DFT results

Calculations on PtAlSi [No. 216] with GGA-PBEsol yield a minimum optical phonon frequency ω_min at the Γ point (imaginary modes negative) of 245.6 cm^-1 and an electronic mean free path ℓ at 300 K of 10.55 nm.
With r²SCAN, we obtain for the 121Sb Mössbauer spectrum of Ca6Sb2ON [Fm-3m] a Sb IS vs. InSb of 1.93 mm/s and a quadrupole coupling eQV_zz at the Sb site of 0.00 mm/s.
With r2SCAN+rVV10, we obtain for Sr2BiAs2 [No. 127] a L* value of 74, an a* coordinate in CIELAB color space of -1, a CIELAB b* of 0.00 and a C* value in CIELAB color space of 1.
Calculations on Li2AcInS4 [No. 121] with r²SCAN yield a mean Bader atomic volume of lithium of 3.9 Å³, a mean Bader atomic volume of indium of 16.8 Å³, a mean Bader atomic volume of actinium of 24.9 Å³ and a mean Bader atomic volume of sulfur of 32.2 Å³.